Formula, Space group, Functional, Result
monoclinic NiZn13, C2/m, r2SCAN, cell volume V (Z = 2) 387.7 Å³; volume per atom 13.85 Å³
MgMoO4, F-43m, r2SCAN, cell volume V (24 atoms) 622.6 Å³
trigonal In3LaAs2, P-3m1, PBEsol, cell volume V (Z = 1) 144.1 Å³
monoclinic Y2SbTe, C2/m, HSE06, cell volume V (Z = 2) 233.5 Å³
CuNi3, Pm-3m, EAM (force field), cell volume V (4 atoms) 44.50 Å³
orthorhombic Mn3FeNi2Al6, Cmmm, MACE-MPA-0 (machine-learned potential), cell volume V (24 atoms) 301.2 Å³; volume per atom 12.55 Å³
tetragonal LaH2F, P4/mmm, PBEsol, cell volume V 97.66 Å³; number of formula units Z 1
triclinic Ca(VO)2(PO4)2·4H2O, P1, r2SCAN+U, cell volume V 253.0 Å³; number of formula units Z 1
orthorhombic In3AlP2N2, Imm2, PET-MAD-S 1.6 (machine-learned potential), cell volume V 609.1 Å³; number of formula units Z 4
ilmenite-type ZnSnO3, -, PBEsol, "cell volume V (hexagonal axes, 30 atoms) 342.2 Å³"
trigonal Sc2CH2, P-3m1, AM05, cell volume V (5 atoms) 52.73 Å³
tetragonal AgAu2N, P4/mmm, PET-OMat-S (machine-learned potential), cell volume V (4 atoms) 81.31 Å³; volume per atom 20.33 Å³
tetragonal BaLaTe2, P4/mmm, r2SCAN, cell volume V (Z = 1) 153.3 Å³
trigonal IrCo2Ni, P3m1, PET-OMat-S (machine-learned potential), cell volume V 96.52 Å³; number of formula units Z 2
AuSbAsBr, R3m, AM05, cell volume V (hexagonal axes) 297.7 Å³; number of atoms in the cell 12; volume per atom 24.81 Å³
tetragonal Co2Si3P, P-4m2, r2SCAN, cell volume V (6 atoms) 74.28 Å³
Al4CO4, Cmc21, LDA, cell volume V 440.2 Å³; number of formula units Z 4; volume per atom 12.23 Å³
trigonal NdOsI, P-3m1, optB88-vdW, cell volume V (6 atoms) 186.2 Å³; volume per atom 31.04 Å³
orthorhombic Al5CoPd3Pt, Pmm2, PBEsol, cell volume V (10 atoms) 135.9 Å³
monoclinic Hf6Co3NiSi6, Cm, PBEsol, cell volume V (32 atoms) 473.4 Å³
orthorhombic Ca4SnO2, Pnma, r2SCAN, cell volume V (28 atoms) 635.3 Å³
tetragonal IrCo2Al, P4/mmm, PET-OMat-S (machine-learned potential), cell volume V 48.88 Å³; number of atoms in the cell 4
Heusler Pd2ZrAl, -, BEEF-vdW, cell volume V (16 atoms) 273.1 Å³
hexagonal YCu3Au2, P6/mmm, r2SCAN, cell volume V (6 atoms) 100.8 Å³
alpha-MgH2, -, TM, cell volume V 58.48 Å³; number of atoms in the cell 6; volume per atom 9.747 Å³
AgBiAsI, P3m1, PET-OMat-S (machine-learned potential), cell volume V (4 atoms) 119.4 Å³
tetragonal VCrFe, P4/nmm, LDA, cell volume V (Z = 2) 66.68 Å³
tetragonal ScSnO, P4/nmm, PBEsol, cell volume V (Z = 2) 102.4 Å³
rhombohedral RhPdPt2, R-3m, r2SCAN, "cell volume V (hexagonal axes, 12 atoms) 178.9 Å³"
rhombohedral AgCu3Cr8Se16, R3m, r2SCAN, cell volume V (hexagonal axes) 1712 Å³; number of atoms in the cell 84
orthorhombic BiCoNbO5, Pbam, r2SCAN+U, cell volume V (Z = 4) 422.1 Å³; volume per atom 13.19 Å³
monoclinic AgAlSTe, Cc, PBEsol, cell volume V (16 atoms) 398.2 Å³